Computed values

At the rev-vdW-DF2 level, GaAlO3 (R3m) (+1.5% biaxial strain in the (0001) plane) shows a lowest zone-centre optic mode frequency (negative when imaginary) of 149.4 cm-1.

According to GFN1-xTB (tight binding), SiSn (R-3m) (+2% equibiaxial strain in (11-20)) has a lowest zone-centre optic mode frequency (negative when imaginary) of 41.73 cm-1.